Simulation summary

With r2SCAN+rVV10, we obtain for hexagonal CsBaSb (P-6m2) a volume of the unit cell (3 atoms) of 162.8 Å³. Calculations on tetragonal MgCu2SiSe4 (I-42m) with r2SCAN yield a volume of the conventional unit cell (16 atoms) of 350.7 Å³. Calculations on rock-salt sodium bromide with rev-vdW-DF2 yield a unit cell volume (Z = 4) of 210.4 Å³. With r2SCAN, we obtain for tetragonal CuZn2PS (P42/nmc) a conventional cell volume (Z = 8) of 698.0 Å³. With LDA, we obtain for brownmillerite dicalcium ferrite a unit-cell volume of 402.5 Å³ and a number of formula units Z of 4. With r2SCAN, we obtain for Th2Ni17-type Lu2Fe17 (P63/mmc) a volume of the unit cell (Z = 2) of 511.9 Å³. Calculations on monoclinic Ag2BiTeI3 (Pm) with r2SCAN+rVV10 yield a volume of the unit cell (Z = 1) of 243.7 Å³. With PET-OMAD-S (machine-learned potential), we obtain for NiAs-type titanium monosulfide a cell volume V (Z = 2) of 57.01 Å³. With rVV10, we obtain for monoclinic HfSe3 (hafnium triselenide) (P21/m) a cell volume V of 195.2 Å³, a number of formula units Z of 2 and a volume per atom of 24.40 Å³. Calculations on hexagonal CaHgO2 (P63/mmc) with PBEsol yield a volume of the unit cell (8 atoms) of 137.2 Å³. With r2SCAN, we obtain for NiGe2 (Fm-3m) a volume of the conventional unit cell (Z = 4) of 183.5 Å³. Calculations on tetragonal Tc2Al (I4/mmm) with PBEsol yield a volume of the unit cell (Z = 2) of 82.53 Å³ and a volume per atom of 13.75 Å³.